1. monoclinic C8H6N4O8 in P2_1/c: r2SCAN+rVV10 electrons per atom (filled shells, N 2p) 2.5, band centre from the valence band top (filled shells, N 2p) -4.91 eV
2. C16H20B2N2 in P-1: derived from the Bethe-Salpeter equation (on r2SCAN's bands) and from G0W0 with the Bethe-Salpeter equation (from r2SCAN) surplus of the singlet's energy over twice the triplet's -0.11 eV, energy of the lowest triplet exciton 1.48 eV
3. monoclinic AgScW2O8 in C2/c, at a temperature of 300 K: DFT (r2SCAN) cubic forces at classical thermal displacements percent of harmonic 14, four phonon percent of heat carrying phonons scattering 9, tunnelling percent of conductivity 12
4. tetragonal MnFeSe2 in P-4m2: rVV10 net magnetic moment 0.85 μB per atom
5. tetragonal TbCuOS in P4/nmm: DFT (r2SCAN) density 7.39 g/cm³, energy above competing phases 26 meV/atom
6. rhombohedral NaNb4(PO4)6 in R-3: DFT (r2SCAN) formation energy -2.58 eV per atom
7. orthorhombic MnFe6Al in Cmmm: DFT (r2SCAN) volume 12.0 Å³ per atom
8. monoclinic OsRh15Ge8 in Pm: DFT (LDA) formation energy -0.43 eV per atom
9. monoclinic HfIr in P2_1/m: DFT (r2SCAN) absorption of a small sphere in water (400 to 700 nm) 13 μm²/μm³, absorption of a small sphere in water (700 to 1350 nm) 4.8 μm²/μm³
10. Zr2PdPt in Pmn21: DFT (r2SCAN) wavelength (dip in reflectance) 410 nm, reflectance (dip in reflectance) 38 %
11. monoclinic BiTeO4 in C2, substitutional Cl impurity at the O site (Cl_O), growth environment most conducive to this defect, lattice site 4c (0.1, 0.3, 0.36): r2SCAN with HSE06 band edges formation energy with Fermi level in mid gap 1.66 eV
12. garnet-type Na3Li3Sc2F12: r2SCAN + spin-orbit coupling valence spin splitting 0.00 meV, valence spin splitting coefficient α 0.00 eV Å, conduction spin splitting 0.00 meV, conduction spin splitting coefficient α 0.00 eV Å
13. orthorhombic VNiB2 in Pnma: DFT (r2SCAN) absorption of a small sphere in water (400 to 700 nm) 14 μm²/μm³, absorption of a small sphere in water (700 to 1350 nm) 4.4 μm²/μm³
14. monoclinic CuSnTeO6 in C2/c: r2SCAN+U mean spins with what they induce (Cu) 1 μB
15. cubic C in Fd-3m, Sn–P complex (Sn_C–P_C): hybrid DFT (HSE06) binding energy (positive if they attract) (Fermi level at the valence band's top) -2.58 eV, binding energy (positive if they attract) (Fermi level at mid-gap) -2.58 eV, binding energy (positive if they attract) (between neutral defects) -2.00 eV
16. tetragonal Ca2Zn7In in P-4m2: DFT (r2SCAN) field gradient Vzz (Ca) 1.08 ×10²¹ V/m², field gradient's asymmetry (Ca) 0.22, quadrupole coupling size (Ca) 1.07 MHz, highest NQR line (Ca) 0.227 MHz, field gradient Vzz (In) -5.09 ×10²¹ V/m², field gradient's asymmetry (In) 0.00
17. tetragonal TaSiTe in P4/nmm: DFT (r2SCAN) volume 21.7 Å³ per atom
18. hexagonal La5Pb3As in P6_3/mcm: DFT (r2SCAN) colour CIELAB (L*) 74, colour CIELAB (a*) -1, colour CIELAB (b*) 5, colour CIELAB (C*) 5
19. Ba2Ac2Mn4O11 in Cmmm: r2SCAN+U sizes of spin moments (with spin-orbit coupling, Mn) 3.31 μB
20. monoclinic LiCaUN3 in P2_1/m: DFT (r2SCAN) calculated least direct gap 1.48 eV, calculated band gap with spin-orbit coupling 1.09 eV
21. hexagonal NiZn15 in P-6m2: DFT (r2SCAN) mean interband ε2 from 800 to 2500 nm 31
22. zinc-blende CdTe in F-43m, P on Te's site next to a vacancy of Cd: DFT (r2SCAN) (remark: the host may rearrange around P_Te–v_Cd(+1); the host may rearrange around P_Te–v_Cd(-1); P_Te–v_Cd can rearrange into a lower defect) transition level above valence band (+1/-1) 0.34 eV
23. monoclinic TaPdPt4 in C2/m: DFT (r2SCAN) mean Bader basin volume (Ta) 11.7 Å³, mean Bader basin volume (Pd) 14.2 Å³, mean Bader basin volume (Pt) 16.7 Å³
24. tetragonal BaLaAgO4 in I4mm: DFT (r2SCAN) density of states within about 0.2 eV of the Fermi level 0.250 states/eV per atom